Simulation summary

[r2SCAN with HSE06 band edges] La3InO6 (Cmc21), N on O's site, site 4a at 0 0.47 0.73 (remark: further charges may be stable): acceptor ionization energy (−1/0) = 2.11 eV, (−1/0) thermodynamic transition level below the conduction band edge = 2.17 eV